DFT results

At the DFT (LDA) level, rhombohedral VAuC₂O₆ in #148 (remark: doubtful; another spin order may be lower) shows a magnetic moment of 2.0 μB/formula unit.
According to DFT-PBE, trigonal Ge₅As₂S₅ in #156 has a magnetic moment of 0.00 μB/formula unit.
At the DFT (r2SCAN) level, monoclinic MoSrRa₂O₆ in #12 shows a magnetic moment of 0.00 μB/formula unit.
According to DFT-PBE, Sc3Fe4Ge2Si2 in Immm has a magnetic moment of 0.00 μB/formula unit.
At the DFT (r2SCAN) level, tetragonal SrCsAs in #129 shows a magnetic moment of 0.00 μB/formula unit.
According to DFT (r2SCAN), monoclinic ReW₃Ta₆ in #11 has a magnetic moment of 0.00 μB/formula unit.
At the DFT (r2SCAN) level, tetragonal GaIr₂Ti₂Li₂Si in #115 shows a magnetic moment of 0.29 μB/formula unit.
At the DFT (LDA) level, orthorhombic CoFeB₂ in #31 shows a magnetic moment of 0.98 μB/formula unit.
At the r2SCAN0 level, hexagonal Ti₅Ge₃ in #193 shows a magnetic moment of 1.1 μB/formula unit.
At the DFT (r2SCAN) level, full-Heusler Co₂ScSi shows a magnetic moment of 0.00 μB/formula unit.
At the DFT (r2SCAN) level, OsPt4Ni3 in I4/mmm (remark: another spin order may be lower) shows a magnetic moment of 4.1 μB/formula unit.
According to r2SCAN+rVV10, monoclinic CrPTe₃ in #12 (remark: the magnetic order is undecided) has a magnetic moment of 0.00 μB/formula unit.